Simulation summary

When In4Co4BiSb3 [P-43m] (+2% uniaxial strain along [110]) is calculated with rVV10, the calculated electronic band gap is 0.0 eV.

When RbNaOsO4 [I-4] is calculated with HSE06 hybrid DFT, the calculated electronic band gap is 2.6 eV.

We ran r²SCAN+rVV10 on VS₃ [P2₁/m] (evaluated at temperature T = 600 K) and found that its cubic anharmonic force as a percentage of the harmonic force at classical thermal displacements is 23, its 100 × τ_4ph⁻¹/τ_total⁻¹ for heat-carrying modes is 19 and its percent of lattice heat conduction due to interband phonon tunneling is 6.

We ran r²SCAN+rVV10 on La₂ZrSe₅ [Pnma] and found that its Zr NQCC (absolute value) is 23.8 MHz and its highest NQR transition frequency for Zr is 6.63 MHz.

We ran Boltzmann equation in r²SCAN, with Te's mass set to 183.8 on NiTeO₄ [P2₁/c] (temperature: 300, mass of: Te, mass: 183.8) (remark: without scattering by spins) and found that its r2SCAN Boltzmann-transport lattice thermal conductivity κ_lat at 300 K, averaged over x, y and z, with the mass of one element artificially changed is 19.33 W/(m·K), its lattice thermal conductivity along the most conductive direction at 300 K (BTE, r2SCAN, atomic mass of one element changed) is 26.36 W/(m·K), its r2SCAN BTE phonon thermal conductivity κph in the direction of poorest heat conduction at 300 K, with one element assigned a different mass is 14.72 W/(m·K), its ratio of maximum to minimum directional lattice thermal conductivity at 300 K from the Boltzmann transport equation with r2SCAN and an altered atomic mass for one element is 1.79, its direction-averaged κL at 300 K without isotope scattering (r2SCAN phonon BTE, modified atomic mass for one element) is 20.01 W/(m·K) and its r2SCAN phonon thermal conductivity in the a direction at 300 K from Boltzmann transport theory with one element's mass artificially altered is 14.75 W/(m·K).

We ran r²SCAN+rVV10 on Tm₂Te₅O₁₃ [P1̄] and found that its m*_DOS,h is 3.5 m0, its effective density of states at the valence band edge at 300 K is 1.7e+20 per cm³ and its energy offset between the first and second valence bands is 0.10 eV.

We ran r2SCAN meta-GGA on Y₂MgGe₂ [P4/mbm] and found that its average interband ε₂ between 800 and 2500 nm is 16.

When CaIn₃ [P6₃/mmc] is calculated with r2SCAN meta-GGA, the Im ε_inter at ħω = 0.5 eV is 100, the Im ε_inter at ħω = 0.75 eV is 77, the Im ε_inter at ħω = 1 eV is 71, the Im ε_inter at ħω = 1.25 eV is 52, the Im ε_inter at ħω = 1.5 eV is 31 and the Im ε_inter at ħω = 2 eV is 16.